V5MoSi2 (space group #115) | DFT-r2SCAN | magnetization M 0.08 Bohr magnetons per atom
kesterite CdCu2GeSe4 | SOGGA | theoretical band-gap energy 0.00 eV [experimental value: CdCu2GeSe4 (α, stannite type, I-42m): band gap = 1.2 eV]
La2Ru2Ir3B4 (space group Fmmm) | DFT-r2SCAN | mean Bader basin volume V_Bader of La 19.3 Å^3 | mean Bader basin volume V_Bader of Ru 15.4 Å^3 | mean Bader basin volume V_Bader of Ir 18.7 Å^3 | mean Bader basin volume V_Bader of B 8.2 Å^3
LiAg2CuSi2S6 (space group #7) | DFT-HSE06 | theoretical smallest valence-to-conduction band separation at the same k-point 2.93 eV | theoretical band gap with SOC 2.90 eV | calculated density 3.66 g/cc | decomposition energy ΔEd (compound minus competing phases) 15 meV/atom
LaAgSn2Te4 (space group #10) | r²SCAN+rVV10 shifted to the HSE06 gap | static index of refraction (electronic only) 3.99 | high-frequency relative permittivity 16.0 | RI at 589 nm 5.24 | long-wavelength birefringence 0.136 | birefringence Δn at 589 nm 0.554 | threshold energy for direct absorption of 1 per micrometer 1.29 eV
defect stannite cadmium indium telluride | DFT-HSE06 | theoretical smallest valence-to-conduction band separation at the same k-point 1.35 eV | theoretical band gap with SOC 1.06 eV | theoretical minimum direct band gap with spin-orbit coupling 1.06 eV [experimental value: CdIn2Te4 (I-4): smallest direct gap = 1.25 eV (293 K, unpolarized, optical absorption), band gap = 1.15 eV (indirect)]
Ti5VRh6 (space group #71) | DFT-r2SCAN | bulk elastic modulus 205 GPa
ordered Cd0.5Zn0.5Te (space group #115), holes | PBEsol on HSE06 bands+SOC | phonon cutoff energy 24 meV
SrCO3 (001) covered by BaAg5 (0001) | r²SCAN+rVV10 (remark: this method failed a lab check: work of separation) | W_sep 0.85 J m-2
ZrO2/largely disordered LaTa interface | r²SCAN with HSE06 band edges (remark: a learned potential made the glass; doubtful) | EF − Ev at the interface 4.371 eV
Ag2CdSiSe3S (space group Cm) | r²SCAN+rVV10 | electric field gradient Vzz at Ag -5.36 ×10²¹ V/m² | electric field gradient asymmetry η at the silver nucleus 0.28 | electric field gradient Vzz at Cd 8.42 ×10²¹ V/m² | electric field gradient asymmetry η at the cadmium nucleus 0.04 | electric field gradient Vzz at Si -0.55 ×10²¹ V/m² | electric field gradient asymmetry η at the silicon nucleus 0.13
K2InPuBr6 (space group #14) | r²SCAN+U | distance to the convex hull 32 meV/atom | calculated density 4.11 g/cc